DFT results

crystal  symmetry  case  functional  remark  result
NbBaO2N  P4mm  -  r²SCAN  -  highest longitudinal-optic (LO) polar mode frequency 922 cm^-1
ZnCuV  I4mm  -  r²SCAN  -  V_zz(V) 1.42 ×10²¹ V/m²; EFG asymmetry parameter η at the V site 0.10; magnitude of C_Q(V) 1.79 MHz; maximum vanadium nuclear quadrupole resonance (NQR) frequency 0.383 MHz; V_zz(Cu) -0.21 ×10²¹ V/m²; EFG asymmetry parameter η at the Cu site 0.23
CuPS(0 1 0) slab  Pnma  8.8 Å film  PET-OMAD-S (machine-learned potential)  -  E_surf 0.6 J m-2
Co3Cr(PO4)4  Pm  -  r²SCAN+U  -  C46 2.2 GPa
YF3(010) (β-YF3 type) covered by Ti(0001)  -  -  r²SCAN+rVV10  -  interface distance d_int 1.66 Å
Nb2ZrZnO8  P2  -  r²SCAN  signs depend on the cell's orientation  electro-optic coefficient r43 -2.25 pm/V; electro-optic coefficient r63 -2.22 pm/V; electro-optic coefficient r22 1.37 pm/V; electro-optic coefficient r61 -1.33 pm/V; electro-optic coefficient r41 0.96 pm/V; electro-optic coefficient r12 -0.37 pm/V
Ti6VRh5  Cmmm  (010) surface, 6.4 Å film  r²SCAN+SOC  doubtful  mean density of states in a window of roughly ±0.2 eV centred on E_F 0.862 states/eV per atom
P63/mmc MoS2(0001) on C2/m BiS2(110)  -  -  r²SCAN+rVV10  -  ideal work of separation (W_sep) 0.32 J m-2; closest atomic contact across the interface 3.22 Å; interface dipole potential step ΔV 0.07 eV
ZnMnAl4Se8  C2  at 300 K  r²SCAN  -  lattice thermal conductivity κ_L 6.9 W/m-K; monoisotopic lattice thermal conductivity 7.0 W/m-K; lattice thermal conductivity of a polycrystal with 100 nm grains 3.4 W/m-K; phonon thermal diffusivity D_ph 4.5 mm²/s; isochoric volumetric heat capacity 1.53 MJ/(m³ K); anharmonic phonon line width in % of frequency (heat-capacity-weighted average) 0.79
Ag2BaSiSe2S2  Fmm2  -  r²SCAN+rVV10  -  band-gap shift per unit pressure -13.3 meV/GPa; theoretical dE_g/d ln V 0.64 eV; theoretical dE_g^dir/d ln V 3.40 eV; modulus of hydrostatic compression 48.5 GPa
PN2Br5  P1  -  SCAN+rVV10  -  cell volume per atom 30 A^3/atom
AsO2  Pc  -  r²SCAN+rVV10 shifted to the HSE06 gap  -  direct-transition absorption onset at α = 1 × 10⁴ cm⁻¹ 5.16 eV; theoretical absorption threshold measured from the band-gap energy 0.20 eV; direct-transition absorption onset at α = 10 × 10⁴ cm⁻¹ 5.40 eV; coefficient of direct absorption for 589 nm light 0.00 per μm; η_max of an ideal 0.5 μm thick solar cell (direct transitions only) 0.0 %